Computed values

Task: estimate the r²SCAN+rVV10 result for BaSrCuZn (R3m, rhombohedral).
Answer: hyperbolic window width 0.00 eV and average interband dielectric loss factor ε″ over the 800–2500 nm band 35

Q: What does r²SCAN give for MgPd2Ga (Cmcm, orthorhombic)?
A: The hyperbolic window width is 0.00 eV and the average interband dielectric loss factor ε″ over the 800–2500 nm band is 15.

Task: estimate the r²SCAN result for CaInGa2 (P4/mmm).
Answer: hyperbolic window width 0.00 eV and average interband dielectric loss factor ε″ over the 800–2500 nm band 52

Task: estimate the r²SCAN result for Zr4ZnGa (I422, tetragonal).
Answer: hyperbolic window width 0.00 eV and average interband dielectric loss factor ε″ over the 800–2500 nm band 50

Task: estimate the r²SCAN result for Y2PdAl3 (P63/mmc, hexagonal).
Answer: hyperbolic window width 0.00 eV and average interband dielectric loss factor ε″ over the 800–2500 nm band 35

Q: What does r²SCAN give for La2RhPt3Al4 (P-4m2)?
A: The hyperbolic window width is 0.00 eV and the average interband dielectric loss factor ε″ over the 800–2500 nm band is 41.

Q: What does r²SCAN give for CaYCu2 (Amm2, orthorhombic)?
A: The hyperbolic window width is 0.00 eV and the average interband dielectric loss factor ε″ over the 800–2500 nm band is 45.

Task: estimate the r²SCAN result for Cu6AuSi2 (C2/m, monoclinic).
Answer: hyperbolic window width 0.00 eV and average interband dielectric loss factor ε″ over the 800–2500 nm band 33

Task: estimate the r²SCAN result for Ba2Sr2Ga3 (C2/m).
Answer: hyperbolic window width 0.00 eV and average interband dielectric loss factor ε″ over the 800–2500 nm band 29

Q: What does r²SCAN give for Sc5Ni6Al (Immm, orthorhombic)?
A: The hyperbolic window width is 0.00 eV and the average interband dielectric loss factor ε″ over the 800–2500 nm band is 22.

Task: estimate the r²SCAN result for LiY3Tl4 (R-3m, rhombohedral).
Answer: hyperbolic window width 0.00 eV and average interband dielectric loss factor ε″ over the 800–2500 nm band 38

Task: estimate the r²SCAN result for Ca3Ag2In9 (Immm, orthorhombic).
Answer: hyperbolic window width 0.00 eV and average interband dielectric loss factor ε″ over the 800–2500 nm band 46

Task: estimate the r²SCAN result for Ti3MnCu2Al3 (P-62m, hexagonal).
Answer: hyperbolic window width 0.00 eV and average interband dielectric loss factor ε″ over the 800–2500 nm band 31

Q: What does r²SCAN give for Mg8RuAg2 (Immm, orthorhombic)?
A: The hyperbolic window width is 0.00 eV and the average interband dielectric loss factor ε″ over the 800–2500 nm band is 40.

Q: What does r²SCAN give for Ba2Ag2Zn (C2/m, monoclinic)?
A: The hyperbolic window width is 0.00 eV and the average interband dielectric loss factor ε″ over the 800–2500 nm band is 37.

Q: What does r²SCAN give for Mg12In3Al (P4/mmm, tetragonal)?
A: The hyperbolic window width is 0.00 eV and the average interband dielectric loss factor ε″ over the 800–2500 nm band is 45.

Q: What does r²SCAN give for CeRh2Si2 (I4/mmm, tetragonal)?
A: The hyperbolic window width is 0.00 eV and the average interband dielectric loss factor ε″ over the 800–2500 nm band is 41.

Q: What does r²SCAN give for Hf3CuZn12 (P4/mmm, tetragonal)?
A: The hyperbolic window width is 0.00 eV and the average interband dielectric loss factor ε″ over the 800–2500 nm band is 44.

Task: estimate the r²SCAN result for SrPt5Ge3 (Cmcm, orthorhombic).
Answer: hyperbolic window width 0.00 eV and average interband dielectric loss factor ε″ over the 800–2500 nm band 31

Q: What does r²SCAN give for MnSnS2 (R-3m, rhombohedral)?
A: The hyperbolic window width is 0.00 eV and the average interband dielectric loss factor ε″ over the 800–2500 nm band is 19.

Task: estimate the r²SCAN result for NiPt3Ge2 (Ibam).
Answer: hyperbolic window width 0.00 eV and average interband dielectric loss factor ε″ over the 800–2500 nm band 40

Task: estimate the r²SCAN result for SrPd3Cu2 (P6/mmm, hexagonal).
Answer: hyperbolic window width 0.00 eV and average interband dielectric loss factor ε″ over the 800–2500 nm band 23

Q: What does r²SCAN give for CaLaPt2Zn4 (Amm2)?
A: The hyperbolic window width is 0.00 eV and the average interband dielectric loss factor ε″ over the 800–2500 nm band is 39.

Task: estimate the r²SCAN result for PtInGa (Pnma, orthorhombic).
Answer: hyperbolic window width 0.00 eV and average interband dielectric loss factor ε″ over the 800–2500 nm band 24

Task: estimate the r²SCAN result for Mg3Pd7Si4 (C2/m, monoclinic).
Answer: hyperbolic window width 0.00 eV and average interband dielectric loss factor ε″ over the 800–2500 nm band 42

Task: estimate the r²SCAN result for Y2PdAu (Amm2, orthorhombic).
Answer: hyperbolic window width 0.00 eV and average interband dielectric loss factor ε″ over the 800–2500 nm band 38

Q: What does r²SCAN give for ErZn3 (Pnma, orthorhombic)?
A: The hyperbolic window width is 0.00 eV and the average interband dielectric loss factor ε″ over the 800–2500 nm band is 39.

Task: estimate the r²SCAN result for Y5HfN6 (C2/m, monoclinic).
Answer: hyperbolic window width 0.00 eV and average interband dielectric loss factor ε″ over the 800–2500 nm band 1.6

Q: What does r²SCAN give for Sr2Ag2Au4Al (I4/mmm, tetragonal)?
A: The hyperbolic window width is 0.00 eV and the average interband dielectric loss factor ε″ over the 800–2500 nm band is 29.

Q: What does r²SCAN give for LaPdAl2 (Cmcm, orthorhombic)?
A: The hyperbolic window width is 0.00 eV and the average interband dielectric loss factor ε″ over the 800–2500 nm band is 31.

Task: estimate the r²SCAN+rVV10 result for BaYTe2 (R3m, rhombohedral).
Answer: hyperbolic window width 0.12 eV and average interband dielectric loss factor ε″ over the 800–2500 nm band 8.6

Task: estimate the r²SCAN result for Ca3PtAu2 (Cmmm, orthorhombic).
Answer: hyperbolic window width 0.00 eV and average interband dielectric loss factor ε″ over the 800–2500 nm band 6.3